Simulation summary

Formula	Space group	Theory	Unit-cell volume (Z = 2) [Å³]	Volume per atom [Å³]
TaVS5	P21/m	optB86b-vdW	364.6	26.04